Calculated properties

Q: What does DFT-r2SCAN give for the (01-12) surface of La2Ni17 (space group R-3m)?
A: The surface energy is 1.99 J/m².